Calculated properties

Crystal  Symmetry  System  Theory  Remark  Electron band mass [m₀]
C6H14P4O4Te2  P-1  -  TASK  -  0.89
BiInSe3  R3m  -  r2SCAN+rVV10  -  0.30
lithium lead thorium chloride Li2PbThCl8  P-1  -  r2SCAN+rVV10  -  3.70
Ca4SeSF4  Cmmm  -  r²SCAN  -  0.66
K2Te2 (dipotassium ditelluride)  P-62m  -  r2SCAN+rVV10  -  0.25
scandium carbide Sc4C3  I-43d  -  r²SCAN  -  0.38
Al2B4As3PSb2  Cm  +3% uniaxial strain along [010], other dimensions held  r²SCAN  -  0.15
CsRbH2Se2  Pm  -  r2SCAN+SOC  -  0.37
Cs2NpSe2Br2  I4/mmm  -  r2SCAN+rVV10  -  9.60
PtTeClF  P-1  -  rev-vdW-DF2  doubtful  0.49
mullite-type BiMn2O5  -  -  r2SCAN+U  -  3.60
magnesium zinc selenide MgZn2Se3  P3m1  -  r²SCAN  -  0.15
La2O2ICl  P4mm  -  r²SCAN  -  1.00
C6H7NO3  P2_1/m  at 3 GPa  r2SCAN+rVV10  -  2.53
cesium potassium titanium bromide Cs2KTiBr6  Immm  -  r2SCAN+U+rVV10  -  3.70
potassium sodium manganese hydride KNaMnH9  Pnma  -  r²SCAN  -  2.60